First-principles data

We ran r²SCAN+rVV10 on In5Se6 in C2/m and found that its elastic stiffness C11 is 91.2 GPa, its elastic stiffness C12 is 35.9 GPa, its elastic stiffness C13 is 33.7 GPa, its elastic stiffness C22 is 96.4 GPa, its elastic stiffness C23 is 34.6 GPa and its elastic stiffness C33 is 69.2 GPa. When SrBi2 in P21/m is calculated with r²SCAN+rVV10, the elastic stiffness C44 is 21.4 GPa, the elastic stiffness C55 is 16.4 GPa, the elastic stiffness C66 is 29.7 GPa, the elastic stiffness C15 is -2.3 GPa, the elastic stiffness C25 is -3.4 GPa and the elastic stiffness C35 is -1.7 GPa. We ran r²SCAN+rVV10 on AlBa2ScTe5 in Cmc2_1 and found that its elastic stiffness C44 is 12.6 GPa, its elastic stiffness C55 is 31.1 GPa and its elastic stiffness C66 is 21.8 GPa. When Ba2MgSn6 in P-3m1 is calculated with DFT-r2SCAN, the elastic stiffness C11 is 61.1 GPa, the elastic stiffness C12 is 29.4 GPa, the elastic stiffness C13 is 26.5 GPa, the elastic stiffness C33 is 79.0 GPa, the elastic stiffness C44 is 20.7 GPa and the elastic stiffness C14 is -3.0 GPa. We ran DFT-r2SCAN on Ca3Mg7Rh4 in C2/m and found that its elastic stiffness C46 is 6.0 GPa. When CaMg9Pd3 in C2/m is calculated with DFT-r2SCAN, the elastic stiffness C46 is 0.8 GPa. When Ca4Al5Si6 in Cmc21 is calculated with DFT-r2SCAN, the elastic stiffness C11 is 102 GPa, the elastic stiffness C12 is 53.7 GPa, the elastic stiffness C13 is 36.4 GPa, the elastic stiffness C22 is 108 GPa, the elastic stiffness C23 is 25.7 GPa and the elastic stiffness C33 is 114 GPa. When Cu3Au2 in C2/m is calculated with DFT-r2SCAN, the elastic stiffness C11 is 188 GPa, the elastic stiffness C12 is 151 GPa, the elastic stiffness C13 is 127 GPa, the elastic stiffness C22 is 181 GPa, the elastic stiffness C23 is 146 GPa and the elastic stiffness C33 is 201 GPa. We ran DFT-r2SCAN on Ba4GaSn in P-1 and found that its elastic stiffness C45 is 1.3 GPa, its elastic stiffness C46 is -0.7 GPa and its elastic stiffness C56 is 1.3 GPa. When V6GaAl5 in Immm is calculated with DFT-r2SCAN, the elastic stiffness C44 is 162 GPa, the elastic stiffness C55 is 123 GPa and the elastic stiffness C66 is 56.3 GPa. When Co5IrMo2 in Amm2 is calculated with DFT-r2SCAN, the elastic stiffness C44 is 137 GPa, the elastic stiffness C55 is 110 GPa and the elastic stiffness C66 is 110 GPa. We ran DFT-r2SCAN on CrFe4Rh5 in P4/mmm and found that its elastic stiffness C11 is 295 GPa, its elastic stiffness C12 is 160 GPa, its elastic stiffness C13 is 163 GPa, its elastic stiffness C33 is 306 GPa, its elastic stiffness C44 is 122 GPa and its elastic stiffness C66 is 114 GPa. We ran r²SCAN+U on Co3F14Na5 in P2_1/c and found that its elastic stiffness C46 is 1.0 GPa. When Ag3TiSe4 in P-43m is calculated with r²SCAN+rVV10, the elastic stiffness C11 is 43.7 GPa, the elastic stiffness C12 is 14.2 GPa and the elastic stiffness C44 is 2.4 GPa. When Ba2YCoO5 in P21/c is calculated with r²SCAN+U, the elastic stiffness C11 is 146 GPa, the elastic stiffness C12 is 48.6 GPa, the elastic stiffness C13 is 69.5 GPa, the elastic stiffness C22 is 171 GPa, the elastic stiffness C23 is 65.2 GPa and the elastic stiffness C33 is 144 GPa. We ran DFT-r2SCAN on Mn3Ni2Si in Fd-3m and found that its elastic stiffness C11 is 263 GPa, its elastic stiffness C12 is 71.9 GPa and its elastic stiffness C44 is 86.5 GPa.